DFT results

We ran r2SCAN meta-GGA on SmNi2Sb2 in P4/nmm and found that its mean Bader charge (Sm) is 1.59 e, its mean Bader charge (Ni) is -0.45 e and its mean Bader charge (Sb) is -0.35 e. We ran r2SCAN+U on AcNiF6 in C2/m and found that its mean Bader charge (Ni) is 1.75 e, its mean Bader charge (Ac) is 2.55 e and its mean Bader charge (F) is -0.72 e.